When H6MnO16S4 (P2_1/c, monoclinic) is calculated with r2SCAN+U+rVV10, the m*_h,a is 2.0 m_0.